Simulation summary

Formula & Space group & Method & Remark & Result \\
\hline
Ni$_{2}$Co$_{2}$GeSi & #99 & DFT (PBEsol) & - & unit-cell volume 67.96 Å³; number of formula units Z 1 \\
Mn$_{2}$CoKBr$_{8}$ & #10 & r2SCAN+U+rVV10 & - & unit-cell volume 333.1 Å³; number of formula units Z 1; volume per atom 27.76 Å³ \\
InRhMg$_{3}$ & #63 & r2SCAN meta-GGA & - & unit-cell volume (20 atoms) 389.8 Å³ \\
V$_{2}$GaBa$_{2}$O$_{9}$ & #11 & r2SCAN+U & - & unit-cell volume 412.7 Å³; number of formula units Z 2 \\
AlCu & R-3m & EAM (force field) & doubtful: it relaxed to a cell whose proportions differ from the given one's by over 8% & unit-cell volume (hexagonal axes) 86.50 Å³; number of atoms in the cell 6 \\
ordered W$_{0.5}$Mo$_{0.5}$ & #123 & EAM (force field) & - & unit-cell volume (6 atoms) 94.75 Å³; volume per atom 15.79 Å³ \\
ordered Hf$_{0.6}$Zr$_{0.4}$SSe & #8 & rev-vdW-DF2 & - & unit-cell volume (30 atoms) 708.6 Å³ \\
B2CS & R3m & r2SCAN+rVV10 & - & unit-cell volume (hexagonal axes, Z = 3) 132.4 Å³; volume per atom 11.03 Å³ \\